Simulation summary

Crystal  Symmetry  Method  C44 [GPa]  C55 [GPa]  C66 [GPa]  C15 [GPa]  C25 [GPa]  C35 [GPa]
Zn4Mg2Sr3  C2/m, no. 12  DFT (r2SCAN)  16.0  11.1  23.4  -1.8  -0.9  -2.2